Computed values

At the BLYP+D3 level, AsOCl in P4/nmm shows a cell volume V of 102.9 Å³, a number of atoms in the cell of 6 and a volume per atom of 17.15 Å³. At the r²SCAN level, Tm<sub>6</sub>Cu<sub>16</sub>Al<sub>7</sub> in Fm-3m shows a unit cell volume of 1788 Å³ and a number of formula units Z of 4. At the BEEF-vdW level, CuBi2MnO6 in C2/m (remark: not the ground state) shows a volume of the conventional unit cell of 255.2 Å³ and a number of formula units Z of 2. According to r²SCAN, VRh<sub>2</sub>Pt<sub>4</sub> in C2/m has a volume of the conventional unit cell (14 atoms) of 202.4 Å³. At the r²SCAN level, TmPtCuSi2 in I-4m2 shows a volume of the unit cell of 159.9 Å³ and a number of formula units Z of 2. At the HSE level, ScGeSb in P4/nmm shows a unit cell volume (Z = 2) of 127.4 Å³ and a volume per atom of 21.24 Å³. At the r²SCAN level, Sr2Ir2In in C2/c shows a unit-cell volume (20 atoms) of 497.4 Å³ and a volume per atom of 24.87 Å³. At the LDA level, In2AlGaSSe3 in Cm shows a unit-cell volume of 401.1 Å³ and a number of formula units Z of 2. According to LDA, Rh<sub>2</sub>CuAl in P2/m has a cell volume of 51.26 Å³ and a number of formula units Z of 1. At the r²SCAN level, TaW<sub>6</sub> in C2/m shows a unit cell volume of 226.9 Å³ and a number of formula units Z of 2. At the r2SCAN+rVV10 level, Cs2GeSe3 in C2/m shows a cell volume V (24 atoms) of 889.2 Å³. According to HSE, Ba<sub>4</sub>As<sub>2</sub>S in Fd-3m has a cell volume (56 atoms) of 2462 Å³ and a volume per atom of 43.96 Å³. At the r2SCAN+rVV10 level, Ag<sub>3</sub>BiTe<sub>4</sub> in C2/m shows a cell volume (Z = 2) of 434.9 Å³. According to MACE-MPA-0 (machine-learned potential), Nb<sub>3</sub>Mo<sub>3</sub>Ni<sub>2</sub> in P4mm has a conventional cell volume (Z = 1) of 123.7 Å³ and a volume per atom of 15.46 Å³. According to HSE, YbMn<sub>2</sub>Sb<sub>2</sub> in P-3m1 has a volume of the unit cell (5 atoms) of 135.7 Å³. At the GGA-PBEsol level, Ca<sub>2</sub>Rh<sub>2</sub>Ag in C2/m shows a unit cell volume (10 atoms) of 205.0 Å³ and a volume per atom of 20.50 Å³. At the r²SCAN level, In5As4Sb in I-4m2 shows a unit-cell volume of 596.1 Å³ and a number of formula units Z of 2. According to r²SCAN, SrBi<sub>2</sub>OsO<sub>8</sub> in Cmmm has a unit-cell volume (24 atoms) of 377.0 Å³. At the r²SCAN level, Cd<sub>3</sub>Sn<sub>2</sub>S<sub>2</sub>Te<sub>3</sub> in R3m shows a unit cell volume (hexagonal axes, Z = 3) of 795.2 Å³. According to GFN1-xTB (tight binding), CuPt-ordered GaAlAs<sub>2</sub> has a volume of the unit cell (hexagonal axes) of 273.9 Å³, a number of formula units Z of 3 and a volume per atom of 22.83 Å³. According to r²SCAN, TiTa<sub>2</sub>Si<sub>6</sub> in C222 has a unit cell volume of 257.0 Å³, a number of atoms in the cell of 18 and a volume per atom of 14.28 Å³. At the r²SCAN level, SrCa2PuO6 in R3 shows a unit-cell volume (hexagonal axes, 30 atoms) of 459.3 Å³ and a volume per atom of 15.31 Å³. At the r²SCAN level, EuMgRuH<sub>6</sub> in F-43m shows a unit cell volume (36 atoms) of 353.5 Å³. According to r²SCAN, Sr2Ni4Mg5Zn in Cmmm has a unit cell volume of 475.5 Å³ and a number of formula units Z of 2. According to HSE, Ga<sub>3</sub>Te<sub>2</sub>Se<sub>2</sub> in C2/m has a conventional cell volume of 337.1 Å³ and a number of formula units Z of 2. At the vdW-DF2 level, Y4SnSbSeS in P2/m shows a unit-cell volume (8 atoms) of 227.2 Å³ and a volume per atom of 28.41 Å³. At the GGA-PBEsol level, Fe3Ge in Pm-3n shows a unit-cell volume (Z = 2) of 93.46 Å³. According to r²SCAN, Li6TaNbTe8 in P-4m2 has a unit-cell volume of 584.8 Å³ and a number of atoms in the cell of 16. According to r2SCAN+rVV10, TeSe in Fddd has a unit cell volume of 1317 Å³ and a number of atoms in the cell of 32. According to SevenNet-l3i5 (machine-learned potential), TiNi5 in Cmmm has a unit cell volume (Z = 2) of 136.6 Å³ and a volume per atom of 11.39 Å³. At the r²SCAN level, Mg3Nb2O8 in P21/c shows a unit cell volume of 370.2 Å³, a number of formula units Z of 2 and a volume per atom of 14.24 Å³. At the WC level, MgZr<sub>3</sub>Ti<sub>2</sub> in P4/mmm shows a unit cell volume of 123.6 Å³ and a number of formula units Z of 1.